{"compound": "PdMnO₄", "space_group": "C2/m", "system": "at T = 300 K", "method": "r2SCAN+U+rVV10", "median group velocity of heat-carrying phonons along the direction of lowest thermal conductivity [km/s]": 1.2, "median τph (heat carriers, lowest-κ direction) [ps]": 40}
{"compound": "ω-Ti", "system": "at T = 300 K", "method": "r2SCAN meta-GGA", "median group velocity of heat-carrying phonons along the direction of lowest thermal conductivity [km/s]": 2.2, "median τph (heat carriers, lowest-κ direction) [ps]": 7.7}
{"compound": "Co2Mn3O8", "space_group": "Pmn21", "system": "at 300 K", "method": "r2SCAN+U", "median group velocity of heat-carrying phonons along the direction of lowest thermal conductivity [km/s]": 3.0, "median τph (heat carriers, lowest-κ direction) [ps]": 23}
{"compound": "Cr3MoSe8", "space_group": "Pm", "system": "at 600 K", "method": "r2SCAN+rVV10", "median group velocity of heat-carrying phonons along the direction of lowest thermal conductivity [km/s]": 1.3, "median τph (heat carriers, lowest-κ direction) [ps]": 33}
{"compound": "NpAg₂Ba₂S₅", "space_group": "C2/m", "system": "at T = 300 K", "method": "r2SCAN+rVV10", "median group velocity of heat-carrying phonons along the direction of lowest thermal conductivity [km/s]": 1.3, "median τph (heat carriers, lowest-κ direction) [ps]": 22}
{"compound": "CdPb₂O₂Br₂", "space_group": "C2/m", "system": "at T = 300 K", "method": "r2SCAN+rVV10", "median group velocity of heat-carrying phonons along the direction of highest thermal conductivity [km/s]": 1.2, "median phonon scattering time for heat-carrying modes in the direction of best heat conduction [ps]": 10}
{"compound": "Al₂CaBa₂P₄", "space_group": "C2/m", "system": "at T = 300 K", "method": "r2SCAN+rVV10", "median group velocity of heat-carrying phonons along the direction of lowest thermal conductivity [km/s]": 1.9, "median τph (heat carriers, lowest-κ direction) [ps]": 22}
{"compound": "BaNaP₃O₉", "space_group": "P2₁2₁2₁", "system": "at T = 300 K", "method": "r2SCAN meta-GGA", "median group velocity vg of the heat carriers [km/s]": 2.3}